Crystal, Space group, Case, Theory, Calculated band gap [eV], experimental value
Ni₃B, Pnma, non-spin-polarized, r²SCAN, 0.00, "Ni3B (Pnma): band gap 0 eV (a metal, no gap)"
Sc₂AlMoO₆, R3, -, HSE, 3.13, -
CaGe₂O₅, P1̄, "biaxial ε∥ = +2%, (100) plane", r²SCAN, 3.12, -
A15 V₃Pd, -, under uniaxial strain of +0.5% in the [111] direction, HSE, 0.00, "unstrained V3Pd (A15, Pm-3n): band gap 0 eV (a metal, no gap)"